Crystal & Space group & Case & Theory & Result \\
\hline
gadolinium tin selenide (Gd4SnSe3) & I4/mmm, No. 139 & - & r²SCAN+rVV10 & magnetic moment 0.0 μ_B/atom \\
tantalum molybdenum carbide (Ta2MoC2) & P4/m, No. 83 & - & r²SCAN & volumetric mass density 12.90 g/cm3; formation energy ΔEcp relative to the most competing phases 68 meV atom⁻¹; energy of cohesion 7.85 eV per atom; D(EF) 0.34 per eV per atom \\
Zr3NiRhIrAl3 & P-6 & - & r²SCAN & CIELAB lightness L* 81; redness (a*) -5; yellowness (b*) 5; chroma C* 7 \\
La2Ti2SiO9 & C2/m & holes & HSE06 + SOC & Seebeck coefficient at 900 K and a carrier concentration of 1e+18 cm⁻³ 792 uV/K; Seebeck coefficient at 900 K and a carrier concentration of 1e+19 cm⁻³ 593 uV/K; Seebeck coefficient at 900 K and a carrier concentration of 1e+20 cm⁻³ 395 uV/K; Seebeck coefficient at 900 K and a carrier concentration of 1e+21 cm⁻³ 203 uV/K \\